DFT results

Calculations on ZrAu2Al (space group P63/mmc) (-2.4% biaxial strain in the (0001) plane, other dimensions held) with SOGGA yield a mean density of states in a window of roughly ±0.2 eV centred on E_F of 0.496 states/eV per atom, a total energy per atom referenced to zero strain of 25.44 meV atom⁻¹ and an avg. in-plane stress (+ = tension) of -10.00 GPa.